DFT results

## Fe3H [I-4m2]
r²SCAN results
elastic shear modulus: 57 GPa
elastic modulus (E): 154 GPa

## Ca2SnSe4 [Pnma]
r2SCAN+rVV10 results
elastic shear modulus: 15.0 GPa
elastic modulus (E): 39.7 GPa
lateral contraction ratio ν: 0.32
density: 4.07 g/cm³
bulk modulus of elasticity: 36.7 GPa
A^U: 0.35